DFT results

optB88-vdW predicts that RuPt3Ni2 intermetallic (P3m1) has a net magnetization of 0.3 Bohr magnetons per atom.
DFT (LDA) gives LaCoIrGe2 (lanthanum cobalt iridium germanide) (I-4m2) a calculated band gap E_g of 0.0 eV.
DFT (LDA) gives WPd3 (I4/mmm) (at 5 GPa) an electronic DOS in a window of about ±0.2 eV centered on the Fermi energy of 0.655 states/eV per atom and an average band velocity magnitude at E_F of 3.947 10⁵ m/s.
DFT (LDA) gives GaAl5P4As2 (Cm) a volume of 21 Å3/atom.
DFT-r2SCAN gives La2SiN3 (Cmce) an average QTAIM charge of La of 1.69 e, an average QTAIM charge of Si of 3.12 e and an average QTAIM charge of N of -2.17 e.
r2SCAN+rVV10 predicts that YPtSb(100) (F-43m) deposited on HfGeO4(001) (I4_1/a) has a work of separation of 1.21 J m⁻², a shortest film–substrate distance of 2.40 Å and a dipole potential step across the interface of 0.24 eV.
r2SCAN+rVV10 predicts that NpS2Br2 (C2/m) has a net magnetization of 0.0 Bohr magnetons per atom.
MACE-MPA-0 (machine-learned potential) predicts that BaNiCu2 (R3m) (-1% biaxial strain in the (0001) plane) has a strain energy of 2.220 meV atom⁻¹ and an average in-plane stress (σ_xx + σ_yy)/2 (tensile > 0) of -1.668 GPa.
r2SCAN with spin–orbit coupling gives AgAuIn2O4 (silver gold indium oxide) (P-6m2) (remark: The undoped crystal's own electrons and holes change the coefficient by 10 μV/K or more up to 10²⁰ per cm³ at 300 K, up to 10²¹ at 600 K and up to 10²¹ at 900 K, and the second set's often at heavier doping and lower temperature too. Those values hang on the overlap, and on giving electrons and holes the same relaxation time. r2SCAN can close a real gap. HSE06 gives these bands a gap of 0.59 eV) a σ_a/τ (undoped, 300 K) of 7.3 ×10¹⁸ per Ω m s, a σ_a/τ (undoped, 600 K) of 12 ×10¹⁸ per Ω m s, a σ_a/τ (undoped, 900 K) of 17 ×10¹⁸ per Ω m s, a conductivity-to-relaxation-time ratio (undoped, c direction, 300 K) of 4.5 ×10¹⁸ per Ω m s, a conductivity-to-relaxation-time ratio (undoped, c direction, 600 K) of 7.8 ×10¹⁸ per Ω m s and a conductivity-to-relaxation-time ratio (undoped, c direction, 900 K) of 11 ×10¹⁸ per Ω m s.
DFT-r2SCAN predicts that β-NaFeO2-type zinc germanium nitride (T = 600 K) has a frequency below which phonons contribute 50% of κ_L of 75 cm⁻¹ and a frequency below which phonons contribute 90% of κ_L of 145 cm⁻¹.
DFT-r2SCAN gives PdHf23N12 (palladium hafnium nitride) (Pmm2) (spin-paired calculation) an E_form of -1.3 eV/atom.
r2SCAN+rVV10 gives MnAs2S4 (C2/m) a bulk modulus divided by modulus of rigidity of 2.28, a longitudinal sound velocity of 3.52 km s⁻¹, a sound velocity v_T (shear mode) of 1.85 km s⁻¹, an average speed of sound of 2.07 km s⁻¹, a Debye temperature T_D of 222 K and a glass limit of κ_lat of 0.52 W m-1 K-1.